First-principles data

When EuPd5 [P6/mmm] (+1% biaxial strain in the (0001) plane) is calculated with PBEsol, the density of states within about 0.2 eV of the Fermi level is 2.712 states/eV per atom, the spin polarisation near the Fermi level is 67.63 %, the largest spin moment on one atom is 6.412 μB, the energy relative to the unstrained cell is 2.132 meV/atom and the mean in-plane stress, positive in tension is 2.137 GPa.

When a missing lanthanum atom (v_La) in hexagonal La₃CuGeSe₇ [P6₃] (in the growth that favours it most) is calculated with r2SCAN+rVV10 with HSE06 band edges (remark: further charges may be stable), the formation energy with Fermi level in mid gap is 1.35 eV.

We ran HSE06 on rhombohedral Pb₂HfTiO₆ [R3m] and found that its calculated band gap is 3.9 eV.

We ran r2SCAN+rVV10 with HSE06 band edges on oxygen-site chlorine (Cl_O) in O1-NiO₂ [P3̄m1] (in equilibrium with the phases into which the crystal would decompose) and found that its formation energy with Fermi level at valence band top (charge +1) is 0.83 eV, its formation energy with Fermi level at valence band top (charge 0) is 2.50 eV and its formation energy with Fermi level at valence band top (charge -1) is 4.61 eV.